Compound  Functional  Energy relative to the starting structure [eV]
Si: the Si(001) surface with 1 C and 2 H added, and 2 Si removed, structure 9a76ef  Ours   (PBEsol)  -0.53
GaN: GaN with 1 C, 1 O and 1 H added, and 2 Ga and 1 N removed, structure 46d2ba  DFT (r2SCAN)  -0.51
HfO2: monoclinic HfO2 with 3 O added, in charge state −2, structure bb3a27  DFT (r2SCAN)  -0.69
Al2O3: α-Al2O3 with 2 C, 1 O and 1 Si added, and 3 Al removed, in charge state +1, structure 7f25e3  DFT (r2SCAN)  -9.59
InP: InP with 1 Si and 2 H added, and 2 In removed, structure c06120  Ours   (PBEsol)  -0.26
SiO2: α-quartz with 1 N added and 2 O removed, in charge state +1, structure 4c9b87  Ours   (PBEsol)  -0.93